DFT results

r²SCAN gives Y2GaHf3N3 (Cmcm) a volume of the conventional unit cell of 563.4 Å³ and a number of formula units Z of 4.
r²SCAN predicts that YLuNbAsO8 (I-4m2) has a volume of the conventional unit cell (24 atoms) of 326.0 Å³.
HSE06 gives tetragonal strontium titanate (I4/mcm) a volume of the conventional unit cell of 236.8 Å³ and a number of atoms in the cell of 20.
PET-OMAD-S (machine-learned potential) predicts that cinnabar-type mercury selenide has a volume of the conventional unit cell (Z = 3) of 152.0 Å³ and a volume per atom of 25.33 Å³.
r²SCAN predicts that CaMg2Ni2 (I4/mmm) has a volume of the conventional unit cell (Z = 2) of 189.0 Å³ and a volume per atom of 18.90 Å³.
rigid-ion Morse (force field) gives magnesium metastannate (MgSnO3) (Cmcm) a volume of the conventional unit cell of 219.8 Å³ and a number of atoms in the cell of 20.
rev-vdW-DF2 predicts that CdI2-type tin diselenide has a volume of the conventional unit cell (3 atoms) of 78.79 Å³ and a volume per atom of 26.26 Å³.
r²SCAN gives Ta3W4 (I4/mmm) a volume of the conventional unit cell (14 atoms) of 233.1 Å³.
SevenNet-0 (machine-learned potential) predicts that Hf3GeO8 (Cm) has a volume of the conventional unit cell (Z = 2) of 322.2 Å³.
PBE gives PrNi2Si2 (I4/mmm) a volume of the conventional unit cell (Z = 2) of 160.7 Å³.
r2SCAN+D3(BJ) gives rhombohedral Bi2Se3 (R-3m) a volume of the conventional unit cell (hexagonal axes, Z = 3) of 434.9 Å³.
r²SCAN predicts that Ba2CuPdO4 (Pmmm) has a volume of the conventional unit cell of 123.9 Å³ and a number of formula units Z of 1.
SevenNet-0 (machine-learned potential) predicts that Na2CuF4 (P21/c) has a volume of the conventional unit cell of 178.9 Å³, a number of atoms in the cell of 14 and a volume per atom of 12.78 Å³.
PET-OMAD-S (machine-learned potential) predicts that NbP (I41md) has a volume of the conventional unit cell (Z = 4) of 124.6 Å³.
PBEsol predicts that MoHfC2 (P-3m1) has a volume of the conventional unit cell of 46.50 Å³, a number of formula units Z of 1 and a volume per atom of 11.63 Å³.
r2SCAN+rVV10 gives PbCuF3 (P63) a volume of the conventional unit cell of 145.0 Å³ and a number of formula units Z of 2.